Simulation summary

* PbFCl-type NdSF, Mg-for-Nd substitution (MgNd): r2SCAN with HSE06 band edges (remark: further charges may be stable) number of unpaired electrons outside 4f shells in charge state 0 1, number of unpaired electrons outside 4f shells in charge state -1 0.00
* Li2In2SiSe6 (Cc, monoclinic), In-site Sm, Wyckoff position 4a (0.34, 0.07, 0.01): r2SCAN+rVV10 with HSE06 band edges number of unpaired electrons outside 4f shells in charge state +1 1, number of unpaired electrons outside 4f shells in charge state 0 0.00